First-principles data

Crystal & Functional & Remark & Result \\
\hline
P-3m1 CaI$_2$(0001) on I-42d CuBSe$_2$(103) & r2SCAN+rVV10 & - & W$_{sep}$ 0.184 J/m^2; shortest interatomic distance across the interface 2.71 angstrom; interfacial dipole -0.375 eV \\
Fm-3m NaCl(100) on Pnma Ca$_2$Sn(001) & r2SCAN+rVV10 & - & W$_{sep}$ 0.384 J/m^2; shortest interatomic distance across the interface 3.01 angstrom; interfacial dipole -1.23 eV \\
P63/mmc InGaO3(11-20) on F-43m ZnSe(110) & r2SCAN+rVV10 & - & W$_{sep}$ 0.82 J/m^2; shortest interatomic distance across the interface 1.94 angstrom; interfacial dipole -1.07 eV \\
Pm-3m MgAg(110) on I-42m Cu$_2$HgGeS$_4$(001) & r2SCAN+rVV10 & this method failed a lab check: work of separation & W$_{sep}$ 0.86 J/m^2 \\
P-3m1 CaMg$_2$Sb$_2$(0001) on P4$_2$/mnm SnO$_2$(100) & r2SCAN+rVV10 & - & W$_{sep}$ 1.14 J/m^2; shortest interatomic distance across the interface 1.95 angstrom; interfacial dipole -1.96 eV \\
P4$_2$/mnm NiF$_2$(110) on P-4m2 CdZnTe$_2$(100) [zincblende (110)], coincidence cell 4 & r2SCAN+rVV10 & - & W$_{sep}$ 0.842 J/m^2; shortest interatomic distance across the interface 2.30 angstrom; interfacial dipole 1.23 eV \\
P6$_3$/mmc C(0001) on F-43m GaSb(110) & r2SCAN+rVV10 & this method failed a lab check: work of separation & W$_{sep}$ 0.22 J/m^2 \\
Pm-3m MgAg(100) on Pca2$_1$ ZrO$_2$(100) & r2SCAN+rVV10 & this method failed a lab check: work of separation & W$_{sep}$ 1.28 J/m^2 \\
Pnma LaGaO$_3$(100) on P-43m Cu$_3$TaSe$_4$(110) & r2SCAN+rVV10 & - & W$_{sep}$ 0.99 J/m^2; shortest interatomic distance across the interface 1.97 angstrom; interfacial dipole -1.63 eV \\
CuPd(110) coating on Ti-ended TiB$_2$(0001) (aluminium diboride type) & r2SCAN+rVV10 & - & W$_{sep}$ 4.92 J/m^2; metal–substrate work of adhesion W$_a$ (not exceeding 2σ_metal) 3.90 J/m^2; equilibrium contact angle 0 degrees; interfacial distance 2.15 angstrom \\
Pm-3m HoHg(110) on Fm-3m PbS(110) & r2SCAN+rVV10 & this method failed a lab check: work of separation & W$_{sep}$ 1.54 J/m^2 \\
Pa-3 PtP2(100) on Im-3 IrP3(100) & r2SCAN+rVV10 & - & W$_{sep}$ 2.31 J/m^2; shortest interatomic distance across the interface 2.20 angstrom; interfacial dipole 0.00364 eV \\
Immm Nb$_3$B$_4$(001) on Pnma LaScO$_3$(001) & r2SCAN+rVV10 & this method failed a lab check: work of separation & W$_{sep}$ 2.45 J/m^2 \\
Bi(0001) coating on TaN(10−10) (tungsten carbide structure) & r2SCAN+rVV10 & - & W$_{sep}$ 0.560 J/m^2; metal–substrate work of adhesion W$_a$ (not exceeding 2σ_metal) 0.555 J/m^2; equilibrium contact angle 38.2 degrees; interfacial distance 2.88 angstrom \\
Fm-3m ScAs(100) on P63mc ZnO(11-20) & r2SCAN+rVV10 & this method failed a lab check: work of separation & W$_{sep}$ 2.34 J/m^2 \\
Pnnm InS(010) on Cmc2$_1$ Mg$_2$PN$_3$(100) & r2SCAN+rVV10 & - & W$_{sep}$ 0.57 J/m^2; shortest interatomic distance across the interface 2.44 angstrom; interfacial dipole 2.24 eV \\